Computed values

Cd2 O3 Zn1 (R3m, #160) was studied in DFT-r2SCAN, where its net magnetic moment equals 0.00 μB per formula unit.
Within DFT-r2SCAN, Dy2 Mn12 P7 (P-6, #174) (remark: 4f moments left out) is found to have a net magnetic moment of 0.00 μB per formula unit.
Mg2SnSiAs4 (I-4) was studied in r2SCAN+rVV10, where its net magnetic moment equals 0.00 μB per formula unit.
Co1 La4 Mn3 Si4 (Pmm2, #25) was studied in DFT-PBEsol (remark: another spin order may be lower), where its net magnetic moment equals 3.98 μB per formula unit.
Within r2SCAN+rVV10, Nb1 S4 Tl3 (I-43m, #217) is found to have a net magnetic moment of 0.00 μB per formula unit.
Ni7Pd2 (P-62m) was studied in DFT-PBEsol (remark: another spin order may be lower), where its net magnetic moment equals 5.37 μB per formula unit.
Within DFT-r2SCAN, Cu2 Y1 (P6/mmm, #191) is found to have a net magnetic moment of 0.00 μB per formula unit.
Co1 P1 Sr1 (P2_13, #198) was studied in DFT-r2SCAN, where its net magnetic moment equals 0.00 μB per formula unit.
Within r2SCAN+rVV10, sodium hydrogen fluoride (R-3m, #166) is found to have a net magnetic moment of 0.00 μB per formula unit.
Ag2 Gd1 (I4/mmm, #139) was studied in AM05 (remark: in its own antiferromagnetic order), where its net magnetic moment equals 0.00 μB per formula unit.
K2VMnF6 (Fm-3m) was studied in DFT-HSE06, where its net magnetic moment equals 2.0 μB per formula unit.
Al3 Ge1 Pt3 Rh1 (R3, #146) was studied in DFT-PBE, where its net magnetic moment equals 0.00 μB per formula unit.
Within DFT-PBEsol, Au1 Cr1 Te2 (R-3m, #166) (remark: other calculations of this phase find no net moment) is found to have a net magnetic moment of 2.99 μB per formula unit.
Within OFR2, Al1 Co4 In1 Ti2 (P4/mmm, #123) (remark: another spin order may be lower) is found to have a net magnetic moment of 2.01 μB per formula unit.
Within DFT-r2SCAN, Y5Cu (P4/mmm) is found to have a net magnetic moment of 0.00 μB per formula unit.
B2 ScPt (Pm-3m, #221) was studied in revTPSS, where its net magnetic moment equals 0.00 μB per formula unit.